Computed values

Compound & Symmetry & Case & Functional & Remark & Result \\
\hline
monoclinic HfNbTe$_{4}$ (hafnium niobium telluride) & C2/m, no. 12 & - & r2SCAN+rVV10 & - & atomic volume 28.7 Å³/atom \\
tetragonal CaRh$_{2}$GaGe (calcium rhodium gallium germanide) & I4mm, no. 107 & - & DFT (r2SCAN) & - & ħω_p (intraband, unscreened) 4.46 eV; minimum Drude plasma frequency over polarization directions 3.99 eV; lowest plasmon frequency 14.34 eV; Q$_{LSP}$ (−ε′/ε″) at 633 nm 0.04; solar absorptivity of the opaque material 45 %; fraction of daylight transmitted by a 10-nm-thick film 29 % \\
tetragonal ordered Nb$_{0.375}$Ta$_{0.625}$ & P4/mmm, no. 123 & - & MACE-MPA-0 (machine-learned potential) & - & stiffness matrix element C44 18.54 GPa; Poisson's ratio ν$_{H}$ in the Hill approximation 0.433; polycrystalline longitudinal sound velocity 4.003 km/s; isotropic aggregate V$_{S}$ 1.374 km/s; elastic Debye temperature θ$_{D}$ 176.6 K \\
orthorhombic TlAtCl$_{4}$ & Fddd, no. 70 & - & hybrid DFT (HSE06) & - & calculated minimum direct band gap 2.86 eV; calculated energy gap including spin-orbit interaction 2.78 eV; calculated direct band gap with SOC 3.22 eV \\
tetragonal Fe$_{3}$CoMnNi intermetallic & P4mm, no. 99 & - & PBEsol+SOC & - & D(E) averaged from about 0.2 eV below to about 0.2 eV above E$_{F}$ 1.358 states/eV per atom; maximum site-projected spin moment 2.712 Bohr magnetons; largest single-atom μ$_{orb}$ (magnitude) 0.067 Bohr magnetons \\
GeSb2Te4 & R3m & - & HSE06+D3 & without spin-orbit coupling & calculated bandgap 0.20 eV \\
tetragonal CuScOSe & P4/nmm, no. 129 & - & r2SCAN shifted to the HSE06 gap & - & long-wavelength limit of the optical refractive index n$_{∞}$ 2.83; optical dielectric constant 7.99; real refractive index (589 nm) 3.15; long-wavelength birefringence 0.045; double refraction for 589 nm light 0.105; direct absorption onset at α = 1 μm⁻¹ 2.45 eV \\
Ho2Cu(SO4)2(TeO3)2 & P-1 & (011) surface, ending in half a plane of O over half a plane of S2O2, O, half a plane of O and Ho & DFT (r2SCAN) & - & surface formation energy 0.48 J m-2 \\
Mg7FeSi4O16 & P-1 & - & r2SCAN+U & - & elastic modulus c$_{11}$ 326 GPa; elastic modulus c$_{12}$ 74.6 GPa; elastic modulus c$_{13}$ 73.2 GPa; elastic modulus c$_{22}$ 236 GPa; elastic modulus c$_{23}$ 76.2 GPa; elastic modulus c$_{33}$ 203 GPa \\
a-C$_{75}$H$_{25}$ (2.711 g/cc) & - & - & r2SCAN+rVV10 & a learned potential made the glass & modulus of elasticity 510.001 GPa; mean number of nearest neighbours 3.693; avg. bond length 1.513 angstrom; energy of formation ΔE$_{f}$ 0.380 eV per atom; scalar pressure 15.770 GPa \\
CaLaBiTe & R3m & - & r2SCAN+rVV10 & - & V$_{zz}$ at the Te nucleus -3.19 ×10²¹ V/m²; Te quadrupolar asymmetry parameter η$_{Q}$ 0.00 \\
tetragonal Ta$_{2}$FeB$_{2}$ (tantalum iron boride) & P4/mbm, no. 127 & (110) slab, top layer half a layer of B, then Ta and, on the other side, top layer half a layer of B, then Ta$_{2}$B$_{2}$ & DFT (r2SCAN) & - & γ$_{avg}$ 3.72 J m-2; mean direction-averaged surface stress (tensile positive) 3.7 N/m \\